GGA-PBEsol run on trigonal In2GaPSb2 in P3m1, #156, on the lattice of In2GaAsSb2 finished: lowest optical phonon at the zone centre (negative if imaginary) = 25.71 cm⁻¹
MACE-MPA-0+D3(BJ) (machine-learned potential) run on orthorhombic Rb3ReO4 in Imm2, #44 finished: formation energy = -1.8 eV/atom
r2SCAN+rVV10 shifted to the HSE06 gap run on monoclinic Ag2PtBr8 in C2/m, #12 finished: calculated onset above band gap = 0.14 eV, onset of direct absorption at 10 per μm = 2.05 eV, efficiency of an ideal solar cell 0.5 μm thick by direct absorption = 20.5 %
r²SCAN run on Li6S2Se in I4/mmm, +1.5% biaxial strain in the (001) plane, other dimensions held finished: mean distance to the nearest neighbour = 2.520 Å, shortest distance from S to its first shell of neighbours = 2.511 Å, longest distance from S to its first shell of neighbours = 2.515 Å
r²SCAN run on orthorhombic TcP3 in Pnma, #62 finished: formation energy = -0.5 eV/atom
PET-OMat-S (machine-learned potential) run on CuCrTe2 in R-3m finished: bulk modulus = 49 GPa
r²SCAN run on La3BeInS7 in P63, (10-11) surface (remark: may be polar) finished: surface energy = 0.6 J/m2
r²SCAN run on orthorhombic NiCu3Al2 in Cmmm, #65 finished: mean Bader basin volume (Ni) = 14.8 Å³, mean Bader basin volume (Cu) = 14.4 Å³, mean Bader basin volume (Al) = 7.3 Å³
r2SCAN+U run on triclinic SrVF6 in P-1, #2 finished: volume = 12 Å³/atom
r²SCAN run on orthorhombic MgB2C2 in Pnnm, #58, (110) surface plane, outermost layer B, subsurface C and B finished: filled surface states above valence top = 0.17 eV, empty surface states below conduction bottom = 1.12 eV, tensile surface stress averaged over directions = 0.1 N/m
r²SCAN run on orthorhombic LiTlPu2S4 in Cmcm, #63 finished: nearest neighbours (Li–S) = 2.37 Å, nearest neighbours (Pu–S) = 2.77 Å, nearest neighbours (Tl–S) = 3.18 Å
HSE run on Cs2SiSb2 in Ibam finished: calculated least direct gap = 1.60 eV, calculated band gap with spin-orbit coupling = 1.21 eV
r2SCAN+SOC run on tetragonal MgCrNi6 in P4/mmm, #123 finished: spin magnetisation = 0.07 T
r²SCAN run on NaCuTiS3 in Pnma finished: elastic constant (C44) = 35.8 GPa, elastic constant (C55) = 7.2 GPa, elastic constant (C66) = 19.4 GPa
MACE-MPA-0 (machine-learned potential) run on Y2NiSi in Amm2 finished: lowest optical phonon at the zone centre (negative if imaginary) = 114.2 cm⁻¹
r²SCAN run on tetragonal HoAu2 in I4/mmm, #139 finished: unscreened plasma energy of free electrons = 5.11 eV, least unscreened plasma energy over polarisations = 5.03 eV, lowest plasmon = 11.19 eV, sunlight absorbed by an opaque piece = 47 %, daylight through a 10 nm film = 24 %, width of hyperbolic range = 0.00 eV
r2SCAN+rVV10 and r2SCAN run on hexagonal WMoTeSe3 in P-6m2, #187 (remark: signs depend on the cell's orientation) finished: piezoelectric stress coefficient (e22) = 0.13 C/m²
r2SCAN+rVV10 run on non-crystalline In16.1O58.1Ga16.1Zn9.7 (remark: a learned potential made the glass) finished: density = 5.99 g/cm³
HSE06+SOC run on triclinic Ba2ZnB6O12 in P-1, #2, n-type conduction finished: Seebeck coefficient at 300 K (doping 1e+18 per cm³) = -432 μV/K, Seebeck coefficient at 300 K (doping 1e+19 per cm³) = -240 μV/K, Seebeck coefficient at 300 K (doping 1e+20 per cm³) = -84 μV/K, Seebeck coefficient at 300 K (doping 1e+21 per cm³) = -14 μV/K
r²SCAN run on SrRh4As3 in P4/mmm finished: shear modulus = 49.4 GPa, Young's modulus = 129 GPa, Poisson ratio = 0.30, density = 8.28 g/cm³, hydrostatic bulk modulus = 99.1 GPa, universal anisotropy index = 1.1
r²SCAN run on orthorhombic Ca2CoIrN2 in Pmmm, #47 finished: log moment slope with log volume = 0.59
GGA-PBEsol run on rhombohedral ZnCN2 in R-3m, #166 (remark: without LO-TO splitting) finished: highest zone-center phonon frequency = 2084 cm-1
r2SCAN+rVV10 run on trigonal TiCoNi2Sb4 in P3m1, #156 finished: volume = 18 Å³/atom
r2SCAN+SOC run on monoclinic Lu2Si2O7 in C2/m, #12, hole transport finished: highest power factor over relaxation time (300 K) = 13 ×10¹⁰ W/(m K² s), highest power factor over relaxation time (600 K) = 19 ×10¹⁰ W/(m K² s), highest power factor over relaxation time (900 K) = 19 ×10¹⁰ W/(m K² s)
r²SCAN run on trigonal Ba3YIn2O6 in P-3m1, #164 finished: plasma frequency = 1.51 eV, rms Fermi velocity = 2.68 ×10⁵ m/s, resistivity times mean free path = 59.6 ×10⁻¹⁶ Ω m², lowest plasma frequency = 0.59 eV, highest plasma frequency = 1.80 eV, resistivity times mean free path along best axis = 42.4 ×10⁻¹⁶ Ω m²
PET-OMat-S (machine-learned potential) run on monoclinic Ag2CuIn9 in C2/m, #12 (remark: doubtful: it relaxed to a cell whose proportions differ from the given one's by over 8%) finished: lowest optical phonon at the zone centre (negative if imaginary) = -35.40 cm⁻¹
r²SCAN run on tetragonal NiRuIr6 in P4/mmm, #123 finished: mean Bader basin volume (Ni) = 9.6 Å³, mean Bader basin volume (Ru) = 12.2 Å³, mean Bader basin volume (Ir) = 14.7 Å³
DFT-LDA run on cubic V4CoOs3 in Im-3m, #229 finished: density of states within about 0.4 eV of the Fermi level = 1.220 states/eV per atom, spin polarisation near the Fermi level = 0.52 %, shear modulus (Hill average) = 106.2 GPa, Young's modulus (Hill average) = 285.5 GPa, highest zone-centre vibration of the computed cell = 293.5 cm⁻¹, largest spin moment on one atom = 1.253 μB
r2SCAN+SOC run on pyrite-type PtSb2 in Pa-3, #205, n-type conduction (remark: The undoped crystal's own electrons and holes change the coefficient by 10 μV/K or more up to 10¹⁹ per cm³ at 300 K, up to 10²⁰ at 600 K and up to 10²⁰ at 900 K, and the second set's often at heavier doping and lower temperature too. Those values, of which some even have their sign reversed, hang on the gap, and on giving electrons and holes the same relaxation time. HSE06 gives these bands a gap of 0.11 eV) finished: Seebeck coefficient at 600 K (doping 1e+18 per cm³) = 61 μV/K, Seebeck coefficient at 600 K (doping 1e+19 per cm³) = 42 μV/K, Seebeck coefficient at 600 K (doping 1e+20 per cm³) = -97 μV/K, Seebeck coefficient at 600 K (doping 1e+21 per cm³) = -79 μV/K
GGA-PBEsol run on orthorhombic VB in Pnma, #62 finished: electron-phonon coupling constant λ = 0.155, electrons' mean free path at 300 K = 16.45 nm
r²SCAN run on rhombohedral MgGe2 in R-3m, #166 finished: shear modulus = 32.0 GPa, Young's modulus = 81.4 GPa, Poisson ratio = 0.27, density = 4.53 g/cm³, hydrostatic bulk modulus = 59.1 GPa, universal anisotropy index = 0.39
r²SCAN run on rhombohedral ordered CaMg0.25Zn0.75 in R-3m, #166 finished: formation energy = -0.2 eV/atom